NaHgAlCl$_6$ (sodium mercury aluminum chloride) (C2, no. 5)
functional: r2SCAN+rVV10
average Bader charge of Na: 0.89 e
average Bader charge of Hg: 0.88 e
average Bader charge of Al: 2.46 e
average Bader charge of Cl: -0.70 e

RbNiAsBr$_6$ (P312, no. 149)
functional: r2SCAN+U+rVV10
density of states effective mass for electrons: 13 m₀
effective density of states for electrons at T = 300 K: 1.1e+21 cm⁻³
energy distance to the next-lowest conduction band with the same spin orientation: 0.00 eV
E$_{CBM}$(opposite spin) − E$_{CBM}$: 0.69 eV
m$_h$: 7.3 m₀
hole DOS effective mass: 10 m₀

Ga2BiSb (P-4m2)
functional: DFT (LDA)
remark: doubtful: it includes the strain energy of another functional's geometry
ΔE$_{mix}$ vs. F$\bar{4}$3m GaSb and F$\bar{4}$3m GaBi: 6.358 meV/atom

Cu2ZnO3 (Pmmn)
functional: r2SCAN+U
magnitude of e²qQ/h at the Zn site: 13.3 MHz
highest Zn NQR frequency: 3.97 MHz